{"compound": "monoclinic Zr4SiTe5", "space_group": "C2/m", "method": "r2SCAN+rVV10", "stiffness coefficient c11 [GPa]": 125, "stiffness coefficient c12 [GPa]": 21.7, "stiffness coefficient c13 [GPa]": 21.1, "stiffness coefficient c22 [GPa]": 115, "stiffness coefficient c23 [GPa]": 42.4, "stiffness coefficient c33 [GPa]": 104}
{"compound": "Rb3Mn2Cl7", "space_group": "I4/mmm", "system": "(101) surface, ending in half a plane of Cl over MnCl, Cl and Rb", "method": "r2SCAN+U+rVV10", "surface formation energy [J/m²]": 0.3}
{"compound": "Ba2NiH4", "space_group": "C2/c", "method": "r²SCAN", "calculated band gap [eV]": 0.7}
{"compound": "alpha-Fe2O3", "space_group": "R-3c", "system": "Fe 2p3/2", "method": "HSE", "binding energy with respect to the top of the valence band [eV]": 707.11}
{"compound": "alpha-Al2O3", "system": "Si_{Al}-H_{i} pair", "method": "PBE0", "remark": "Si_Al–H_i(-2) has rearranged away from the named sites", "binding energy of the complex for Si_{Al}^- + H_{i}^- ⇌ (Si_{Al}–H_{i})^2- (positive means attraction) [eV]": 1.54}
{"compound": "orthorhombic CoIr3", "space_group": "Imm2", "system": "spins 120° spiral", "method": "DFT-LDA", "DOS within ~0.4 eV of E_F [states/eV per atom]": 1.349, "largest on-site spin moment [Bohr magnetons]": 1.166, "E − E(parallel-spin start) [meV per Co atom]": 36.87}
{"compound": "orthorhombic GaMg5", "space_group": "Amm2", "method": "r²SCAN", "electronic density of states at the Fermi level N(E_F) [per eV per atom]": 0.37}
{"compound": "Lu3ScO6", "space_group": "R-3", "system": "Cl on O's site, site 18f at 0.03 0.21 0.4, in the growth that favours it most", "method": "r2SCAN with HSE06 band edges", "formation energy (E_F = E_g/2) [eV]": 0.08}
{"compound": "ScPo", "space_group": "P63/mmc", "method": "r²SCAN", "crystallographic density D_x [g/cm³]": 7.52, "E_compound − E_competing phases [meV atom⁻¹]": 35, "cohesive energy [eV/atom]": 4.05, "total DOS at the Fermi energy [per eV per atom]": 0.71}
{"compound": "gamma-InSe", "method": "r2SCAN+rVV10", "reaction energy for release of solid selenium [eV per Se atom]": 1.31}
{"compound": "monoclinic Sn4Ni5Sr2", "space_group": "C2/m", "method": "r²SCAN", "free-carrier plasma energy without interband screening [eV]": 3.35, "smallest eigenvalue of the unscreened plasma frequency tensor [eV]": 2.38, "lowest plasmon energy [eV]": 13.04, "−Re(ε)/Im(ε) at a wavelength of 633 nm": 0.32, "solar absorptance α_s (opaque) [%]": 45, "T_lum (film thickness 10 nm) [%]": 40}
{"compound": "CoTiTe2", "space_group": "Cmce", "method": "r2SCAN+rVV10", "Co 3d partial density of states at the Fermi level per eV per Co atom": 0.29, "Ti 3d partial density of states at the Fermi level per eV per Ti atom": 0.31, "Te 5s partial density of states at the Fermi level per eV per Te atom": 0.004, "Te 5p partial density of states at the Fermi level per eV per Te atom": 0.091}